Simulation summary

Zn2AuSbO4 (No. 10) by MACE-MPA-0 (machine-learned potential) => cell volume V 116.9 Å³, number of atoms in the cell 8
Li2N2C2SO (No. 6) by r2SCAN+D3(BJ) => unit-cell volume (8 atoms) 115.9 Å³, volume per atom 14.49 Å³
TiBa2SiO6 (No. 225) by MACE-MPA-0+D3(BJ) (machine-learned potential) => cell volume V 473.4 Å³, number of formula units Z 4
RuTiSn2Ba4O12 (No. 139) by MACE-MPA-0 (machine-learned potential) => volume of the conventional unit cell (40 atoms) 559.1 Å³, volume per atom 13.98 Å³
Mo3WTa4 (No. 69) by DFT-PBEsol => unit cell volume 1044 Å³, number of formula units Z 8, volume per atom 16.32 Å³
Na5Cl4Br (No. 139) by PET-OMat-S (machine-learned potential) => volume of the unit cell 481.3 Å³, number of formula units Z 2
TiCdO3 (No. 161) by DFT-PBEsol => cell volume V (hexagonal axes, 30 atoms) 337.3 Å³, volume per atom 11.24 Å³
Pb2In2RbCs (No. 99) by DFT (r2SCAN) => conventional cell volume 234.7 Å³, number of atoms in the cell 6, volume per atom 39.12 Å³
Ti3NSe (No. 63) by DFT-PBEsol => conventional cell volume 261.2 Å³, number of formula units Z 4
Pb5C3Ge2 (No. 156) by DFT (r2SCAN) => volume of the unit cell (Z = 1) 238.1 Å³
Rh3Sn (P63/mmc) by PET-OMat-S (machine-learned potential) => conventional cell volume 124.6 Å³, number of formula units Z 2, volume per atom 15.57 Å³
Ga7AlTe8 (P3m1) by HSE06+D3(BJ) => volume of the conventional unit cell 461.5 Å³, number of formula units Z 1
In2AgLiTe4 (No. 112) by DFT (r2SCAN) => unit cell volume (16 atoms) 539.0 Å³
3R-WSe2 by PET-OMat-S+D3(BJ) (machine-learned potential) => unit cell volume (hexagonal axes) 179.8 Å³, number of atoms in the cell 9, volume per atom 19.98 Å³
TaPt (P4/nmm) by EAM (force field) (remark: doubtful: it relaxed to a cell whose proportions differ from the given one's by over 8%) => conventional cell volume (4 atoms) 68.68 Å³, volume per atom 17.17 Å³
beta-NaFeO2-type CdGeN2 by DFT (r2SCAN) => volume of the unit cell (Z = 4) 209.9 Å³
Zn2Cd2Se2TeS (No. 156) by optB88-vdW => unit cell volume 218.8 Å³, number of atoms in the cell 8, volume per atom 27.35 Å³
GaSF (No. 160) by rVV10 => conventional cell volume (hexagonal axes) 174.8 Å³, number of atoms in the cell 9
NiCoNb2Si2 (No. 166) by r2SCAN+rVV10 => volume of the unit cell (hexagonal axes, 18 atoms) 273.4 Å³
LuNbO4 (P-4m2) by MACE-MPA-0 (machine-learned potential) => cell volume V 67.71 Å³, number of formula units Z 1, volume per atom 11.28 Å³
Be2Ge2AsP3 (No. 5) by r2SCAN+rVV10 => unit cell volume 286.7 Å³, number of atoms in the cell 16, volume per atom 17.92 Å³
CoMoB (No. 62) by DFT-PBE => cell volume 122.8 Å³, number of formula units Z 4
WNbSi4 (No. 38) by PET-OMat-S (machine-learned potential) => volume of the unit cell 173.5 Å³, number of atoms in the cell 12
Zn3N2 (R-3c) by DFT-PBEsol => volume of the conventional unit cell (hexagonal axes) 336.1 Å³, number of atoms in the cell 30